According to r2SCAN, Sr3AgGa3 (C2/m) has an energy above the hull (EAH) of 55 meV per atom, an energy of cohesion of 2.82 eV atom⁻¹, a density of states at the Fermi level of 0.71 per eV per atom, a bare electronic specific heat coefficient γ of 11.69 mJ/(mol K²) and a density of 4.81 g/cm^3.
According to r2SCAN, CrRa2H6 (Fm-3m, no. 225) has an energy above the hull (EAH) of 0.0 meV per atom, an energy of cohesion of 2.69 eV atom⁻¹, a density of states at the Fermi level of 0.31 per eV per atom, a bare electronic specific heat coefficient γ of 6.57 mJ/(mol K²), a density of 5.95 g/cm^3 and a formation energy per atom including spin-orbit coupling of -0.416 eV atom⁻¹.
At the r2SCAN level, Au3CuPd2 (Cmmm, no. 65) shows an energy above the hull (EAH) of 20 meV per atom, an energy of cohesion of 3.83 eV atom⁻¹, a density of states at the Fermi level of 0.37 per eV per atom, a bare electronic specific heat coefficient γ of 5.22 mJ/(mol K²), a density of 15.34 g/cm^3 and a formation energy per atom including spin-orbit coupling of -0.113 eV atom⁻¹.
At the r2SCAN level, GaZn3Ag4Sr2 (P-4m2, no. 115) shows an energy above the hull (EAH) of 59 meV per atom, an energy of cohesion of 2.46 eV atom⁻¹, a density of states at the Fermi level of 0.41 per eV per atom, a bare electronic specific heat coefficient γ of 9.7 mJ/(mol K²) and a density of 6.66 g/cm^3.
At the r2SCAN level, Ru2LaSrGe2 (P4mm, no. 99) shows an energy above the hull (EAH) of 28 meV per atom, an energy of cohesion of 4.97 eV atom⁻¹, a density of states at the Fermi level of 0.69 per eV per atom, a bare electronic specific heat coefficient γ of 9.72 mJ/(mol K²) and a density of 6.98 g/cm^3.
At the r2SCAN level, Ni2IrInB (P4/mmm) shows an energy above the hull (EAH) of 64 meV per atom, an energy of cohesion of 5.22 eV atom⁻¹, a density of states at the Fermi level of 0.43 per eV per atom, a bare electronic specific heat coefficient γ of 5.05 mJ/(mol K²), a density of 11.44 g/cm^3 and a formation energy per atom including spin-orbit coupling of -0.207 eV atom⁻¹.
At the r2SCAN level, LaScIn (P4/nmm) shows an energy above the hull (EAH) of 6 meV per atom, an energy of cohesion of 3.94 eV atom⁻¹, a density of states at the Fermi level of 0.46 per eV per atom, a bare electronic specific heat coefficient γ of 3.24 mJ/(mol K²) and a density of 5.48 g/cm^3.
According to r2SCAN, Pt2CaSb2 (P21/m, no. 11) has an energy above the hull (EAH) of 68 meV per atom, an energy of cohesion of 4.49 eV atom⁻¹, a density of states at the Fermi level of 0.36 per eV per atom, a bare electronic specific heat coefficient γ of 4.20 mJ/(mol K²), a density of 9.84 g/cm^3 and a formation energy per atom including spin-orbit coupling of -0.755 eV atom⁻¹.
According to r2SCAN, PtSc2Sb (Amm2, no. 38) has an energy above the hull (EAH) of 83 meV per atom, an energy of cohesion of 5.21 eV atom⁻¹, a density of states at the Fermi level of 0.38 per eV per atom, a bare electronic specific heat coefficient γ of 3.56 mJ/(mol K²), a density of 7.95 g/cm^3 and a formation energy per atom including spin-orbit coupling of -1.122 eV atom⁻¹.
According to r2SCAN, ordered YSe0.2S0.8 (C2/m, no. 12) has an energy above the hull (EAH) of 11 meV per atom, an energy of cohesion of 5.70 eV atom⁻¹, a density of states at the Fermi level of 0.45 per eV per atom, a bare electronic specific heat coefficient γ of 2.14 mJ/(mol K²) and a density of 5.00 g/cm^3.
At the r²SCAN+rVV10 level, Ag2SbTe2 (P-1) shows an energy above the hull (EAH) of 80 meV per atom, an energy of cohesion of 2.84 eV atom⁻¹, a density of states at the Fermi level of 0.009 per eV per atom, a bare electronic specific heat coefficient γ of 0.10 mJ/(mol K²), a density of 7.00 g/cm^3 and a formation energy per atom including spin-orbit coupling of -0.008 eV atom⁻¹.
According to r2SCAN, BiMnZr4 (Pnma, no. 62) has an energy above the hull (EAH) of 43 meV per atom, an energy of cohesion of 4.95 eV atom⁻¹, a density of states at the Fermi level of 0.57 per eV per atom, a bare electronic specific heat coefficient γ of 8.10 mJ/(mol K²), a density of 7.89 g/cm^3 and a formation energy per atom including spin-orbit coupling of -0.220 eV atom⁻¹.
According to r2SCAN, Sn2AgLa3 (Pnma, no. 62) has an energy above the hull (EAH) of 25 meV per atom, an energy of cohesion of 4.29 eV atom⁻¹, a density of states at the Fermi level of 0.41 per eV per atom, a bare electronic specific heat coefficient γ of 5.76 mJ/(mol K²), a density of 6.69 g/cm^3 and a formation energy per atom including spin-orbit coupling of -0.762 eV atom⁻¹.
At the r2SCAN level, Sn3Rh9Zr3Si2 (P-62m, no. 189) shows an energy above the hull (EAH) of 20 meV per atom, an energy of cohesion of 5.85 eV atom⁻¹, a density of states at the Fermi level of 0.41 per eV per atom, a bare electronic specific heat coefficient γ of 16.5 mJ/(mol K²), a density of 9.71 g/cm^3 and a formation energy per atom including spin-orbit coupling of -0.840 eV atom⁻¹.
At the r2SCAN level, LaY3Pt2 (Pmc21) shows an energy above the hull (EAH) of 11 meV per atom, an energy of cohesion of 5.58 eV atom⁻¹, a density of states at the Fermi level of 0.86 per eV per atom, a bare electronic specific heat coefficient γ of 12.18 mJ/(mol K²), a density of 8.45 g/cm^3 and a formation energy per atom including spin-orbit coupling of -0.960 eV atom⁻¹.
According to r²SCAN+rVV10, NaCl-type GdTe has an energy above the hull (EAH) of 40 meV per atom, an energy of cohesion of 4.98 eV atom⁻¹, a density of states at the Fermi level of 0.62 per eV per atom, a bare electronic specific heat coefficient γ of 2.92 mJ/(mol K²), a density of 7.97 g/cm^3 and a formation energy per atom including spin-orbit coupling of -1.574 eV atom⁻¹.